Calculations on C16H12F3NO4S (#2) with r²SCAN+rVV10 yield a shortest C–H bond length of 1.08 angstrom, a shortest C–O bond length of 1.21 angstrom, a shortest C–F bond length of 1.34 angstrom, a nearest-neighbour C–C distance of 1.38 angstrom, a shortest C–N bond length of 1.39 angstrom and a shortest O–S bond length of 1.43 angstrom. Calculations on MnCo2Ga8 (#65) with r2SCAN yield a shortest Co–Ga bond length of 2.37 angstrom, a nearest-neighbour Ga–Ga distance of 2.49 angstrom and a shortest Mn–Ga bond length of 2.50 angstrom. Calculations on Ag2GaBSe4 (#82) with r2SCAN yield a shortest B–Se bond length of 2.08 angstrom, a shortest Ga–Se bond length of 2.43 angstrom and a shortest Ag–Se bond length of 2.62 angstrom. Calculations on CsMgPdF6 (Imma) with r2SCAN yield a shortest Mg–F bond length of 1.91 angstrom, a shortest Pd–F bond length of 1.96 angstrom and a shortest Cs–F bond length of 3.06 angstrom. Calculations on C16H18RuS2 (#2) with r²SCAN+rVV10 yield a shortest C–H bond length of 1.08 angstrom, a nearest-neighbour C–C distance of 1.39 angstrom, a shortest C–S bond length of 1.75 angstrom and a shortest Ru–C bond length of 2.20 angstrom. Calculations on Ca2PtAu3Al4 (#115) with r2SCAN yield a shortest Au–Al bond length of 2.52 angstrom, a shortest Pt–Al bond length of 2.52 angstrom and a shortest Ca–Au bond length of 3.31 angstrom. Calculations on Sc5MgNi4 (#123) with r2SCAN yield a shortest Sc–Ni bond length of 2.69 angstrom and a nearest-neighbour Mg–Mg distance of 3.15 angstrom. With r2SCAN, we obtain for ThAl2 (#191) a nearest-neighbour Al–Al distance of 2.54 angstrom and a shortest Th–Al bond length of 3.29 angstrom. With r2SCAN, we obtain for Ba6PtAu2Zn (#146) a shortest Ba–Pt bond length of 3.15 angstrom, a shortest Ba–Au bond length of 3.30 angstrom and a shortest Ba–Zn bond length of 3.44 angstrom. With r2SCAN, we obtain for Fe2MnSn (#107) a shortest Fe–Mn bond length of 2.71 angstrom and a shortest Fe–Sn bond length of 2.74 angstrom. With r2SCAN, we obtain for Mg4InGa5 (#123) a shortest Mg–Ga bond length of 2.92 angstrom and a nearest-neighbour In–In distance of 3.09 angstrom. With r2SCAN, we obtain for TlNiPu2S4 (#63) a shortest Ni–S bond length of 2.28 angstrom, a shortest Pu–S bond length of 2.71 angstrom and a shortest Tl–S bond length of 3.25 angstrom. Calculations on Ti3Au2Al (#123) with r2SCAN yield a shortest Ti–Al bond length of 2.84 angstrom and a shortest Ti–Au bond length of 2.86 angstrom. Calculations on K8ZnTl10 (#126) with r2SCAN yield a shortest Zn–Tl bond length of 2.90 angstrom and a shortest K–Tl bond length of 3.52 angstrom. Calculations on Ca2YInO (#123) with r2SCAN yield a shortest Ca–O bond length of 2.40 angstrom, a shortest Y–O bond length of 2.43 angstrom and a shortest Y–In bond length of 3.39 angstrom. Calculations on CaRuZn3 (#63) with r2SCAN yield a nearest-neighbour Zn–Zn distance of 2.49 angstrom, a nearest-neighbour Ru–Ru distance of 2.55 angstrom and a shortest Ca–Zn bond length of 3.04 angstrom.